Computed values

MACE-MPA-0 (machine-learned potential) run on BaGaSnH in P3m1 finished: cell volume = 97.30 Å³, number of formula units Z = 1
DFT-HSE06 run on tetragonal Mg2BeP2 in I-42d finished: unit cell volume (20 atoms) = 318.2 Å³
DFT-PBEsol run on monoclinic Zr3TiB2 in Cm finished: unit cell volume = 185.5 Å³, number of formula units Z = 2
DFT-PBE run on orthorhombic Zn6B2C3O3 in Pmm2 finished: cell volume V (Z = 1) = 165.8 Å³